First-principles data

- Ni$_{5}$Pr$_{2}$B$_{4}$ (C2/m, no. 12), (0 0 1) surface plane, half a layer of Ni termination above Pr: r2SCAN outward displacement of the outermost Ni atoms relative to the slab centre -0.20 angstrom
- CaSiP$_{2}$ (I$\bar{4}$2d, no. 122), (0 0 1) surface plane, half a layer of P termination above CaSi: r2SCAN outward displacement of the outermost P atoms relative to the slab centre -0.28 angstrom
- SnLa$_{6}$P$_{4}$ (Cmcm, no. 63), (0 1 0) surface plane, Sn (out of LaSn) termination above 2 La, La (out of LaSn) and 2 P: r2SCAN+rVV10 outward displacement of the outermost Sn atoms relative to the slab centre -0.41 angstrom
- InScO$_{3}$ (Pnma, no. 62), (1 0 0) surface plane, 2 O termination above O: r2SCAN outward displacement of the outermost O atoms relative to the slab centre -0.27 angstrom
- Nb$_{2}$SrO$_{6}$ (C2/m, no. 12), (0 1 0) surface plane, Nb2SrO6 termination above Nb2SrO6: r2SCAN outward displacement of the outermost Nb atoms relative to the slab centre -0.11 angstrom, outward displacement of the outermost Sr atoms relative to the slab centre -0.09 angstrom
- AlCd$_{2}$AgS$_{4}$ (I$\bar{4}$2m, no. 121), (0 0 1) surface plane, half a layer of Cd termination above 2 S: r2SCAN outward displacement of the outermost Cd atoms relative to the slab centre -1.25 angstrom
- Sc3FeSi3 (C2/m), (20-1) surface, ending in Sc over Sc2Si: r2SCAN outward displacement of the outermost Sc atoms relative to the slab centre -0.17 angstrom
- Ga$_{2}$Nb$_{3}$ (P4/mbm, no. 127), (2 1 1) surface plane, half a layer of Nb termination above Nb and 2 Ga: r2SCAN outward displacement of the outermost Nb atoms relative to the slab centre -0.48 angstrom
- AlNa$_{3}$S$_{3}$ (P2$_{1}$/c, no. 14), (1 0 $\bar{2}$) surface plane, Na termination above Na: r2SCAN outward displacement of the outermost Na atoms relative to the slab centre -0.84 angstrom
- Mn2Al3 (P4132), (110) surface, ending in half a plane of Al over Al: r2SCAN outward displacement of the outermost Al atoms relative to the slab centre -0.13 angstrom
- ZnSeO$_{3}$ (Pbca, no. 61), (1 0 0) surface plane, O termination above Se: r2SCAN outward displacement of the outermost O atoms relative to the slab centre 0.00 angstrom
- Ruddlesden-Popper MnSr$_{2}$O$_{4}$, (0 0 1) surface plane, O termination above Sr: r2SCAN+U outward displacement of the outermost O atoms relative to the slab centre -0.01 angstrom